First-principles data

AlRu4Nb3 [P4/mmm]
functional: r2SCAN
mean interband ε2 from 800 to 2500 nm: 38

AlTaTiC [P63mc]
functional: r2SCAN
mean interband ε2 from 800 to 2500 nm: 25

MoW2 [Fmmm]
functional: r2SCAN
mean interband ε2 from 800 to 2500 nm: 22

GaRh4Mg3 [R-3m]
functional: r2SCAN
mean interband ε2 from 800 to 2500 nm: 18

Pd2Ni3Nb [Cmmm]
functional: r2SCAN
mean interband ε2 from 800 to 2500 nm: 51

NbIr2Si [Cmcm]
functional: r2SCAN
mean interband ε2 from 800 to 2500 nm: 25

Rh2Ta [I41/amd]
functional: r2SCAN
mean interband ε2 from 800 to 2500 nm: 38

V3Ir2Pt [P4/mmm]
functional: r2SCAN
mean interband ε2 from 800 to 2500 nm: 35

Co5SiB2 [I4/mcm]
functional: r2SCAN
mean interband ε2 from 800 to 2500 nm: 37

GaTa3B2 [P63/mmc]
functional: r2SCAN
mean interband ε2 from 800 to 2500 nm: 29

Sr3CuFe2O9 [P-3m1]
functional: r2SCAN+U
mean interband ε2 from 800 to 2500 nm: 7.2

Mg5BaSi2 [Immm]
functional: r2SCAN
mean interband ε2 from 800 to 2500 nm: 23

Y6PdP2Se3 [C2/m]
functional: r2SCAN
mean interband ε2 from 800 to 2500 nm: 21

GaZn16Sc2 [R3m]
functional: r2SCAN
mean interband ε2 from 800 to 2500 nm: 49

Au2Sr2Sb [C2/m]
functional: r2SCAN+rVV10
mean interband ε2 from 800 to 2500 nm: 13

Zn3Ta2Ge [P63/mmc]
functional: r2SCAN
mean interband ε2 from 800 to 2500 nm: 34